Calculated properties

r²SCAN+U+rVV10 run on copper(II) tetrachloroaluminate [P21/c] finished: Curie point = 0.75 K, molecular-field ordering temperature = 1.1 K, Curie–Weiss θ = 1.1 K, spin wave (SW) bandwidth WSW = 0.93 meV, spin wave stiffness parameter Dsw = 3.3 meV Å², exchange stiffness parameter = 0.00 pJ/m
r²SCAN+U run on InAlCr2O6 [R3] finished: Curie point = 47 K, molecular-field ordering temperature = 67 K, Curie–Weiss θ = 67 K, spin wave (SW) bandwidth WSW = 24 meV, spin wave stiffness parameter Dsw = 25 meV Å², exchange stiffness parameter = 0.58 pJ/m
DFT-r2SCAN run on Ti3Nb2Co2 [C2/m] finished: Curie point = 67 K, molecular-field ordering temperature = 108 K, Curie–Weiss θ = 108 K, spin wave (SW) bandwidth WSW = 178 meV
r²SCAN+U run on Ba2La2NiW2O12 [R-3m] finished: Curie point = 0.51 K, molecular-field ordering temperature = 1.1 K, Curie–Weiss θ = 1.1 K, spin wave (SW) bandwidth WSW = 0.42 meV
DFT-r2SCAN run on Y5GaBi2 [Pbam] finished: Curie point = 431 K, molecular-field ordering temperature = 555 K, Curie–Weiss θ = 555 K, spin wave (SW) bandwidth WSW = 142 meV
r²SCAN+U+rVV10 run on CsCuVCl6 [C2] finished: Curie point = 13 K, molecular-field ordering temperature = 84 K, Curie–Weiss θ = -63 K, spin wave (SW) bandwidth WSW = 43 meV